Calculated properties

BLYP gives Al3BP3Sb [P3m1] a unit cell volume of 175.0 Å³, a number of formula units Z of 1 and a volume per atom of 21.87 Å³. rVV10 predicts that VPt3Se5Te3 [P3m1] has a unit cell volume of 283.5 Å³ and a number of formula units Z of 1. hybrid DFT (HSE06) predicts that wolframite-type zinc molybdate has a unit cell volume (Z = 2) of 132.2 Å³. DFT (r2SCAN) gives Re [R-3m] a unit cell volume (hexagonal axes, 15 atoms) of 220.7 Å³ and a volume per atom of 14.71 Å³. MACE-MPA-0 (machine-learned potential) gives RuCoNi [P3m1] a unit cell volume (3 atoms) of 36.58 Å³. DFT (LDA) predicts that Ga2AlAs3 [I-4m2] has a unit cell volume of 270.4 Å³, a number of atoms in the cell of 12 and a volume per atom of 22.53 Å³. OFR2 predicts that Nb6MnMg [Pm-3] has a unit cell volume (8 atoms) of 134.8 Å³ and a volume per atom of 16.85 Å³. r2SCAN+rVV10 predicts that Cu3Nb2N3S [P1] has a unit cell volume (Z = 8) of 857.5 Å³. hybrid DFT (HSE06) predicts that LiPbP3O9 [P-1] has a unit cell volume (Z = 2) of 367.1 Å³ and a volume per atom of 13.11 Å³. DFT (r2SCAN) gives 21R-SiC [R3m] a unit cell volume (hexagonal axes, Z = 21) of 433.6 Å³ and a volume per atom of 10.32 Å³. SCC-DFTB (tight binding) predicts that silicon-I has a unit cell volume of 162.7 Å³, a number of atoms in the cell of 8 and a volume per atom of 20.34 Å³. DFT-PBEsol predicts that CMo2 [P-3m1] has a unit cell volume of 36.79 Å³ and a number of atoms in the cell of 3. DFT-PBE predicts that PrLa4Co10P10 [I4/mmm] has a unit cell volume of 795.0 Å³ and a number of formula units Z of 2. DFT-PBEsol predicts that CsH2SI [Pmma] has a unit cell volume of 327.5 Å³ and a number of atoms in the cell of 10. LAK predicts that GaAl2Sb3 [P3m1] has a unit cell volume (6 atoms) of 184.5 Å³. PBE+U gives Ir2CoO6 [C2/c] a unit cell volume of 491.0 Å³ and a number of formula units Z of 4.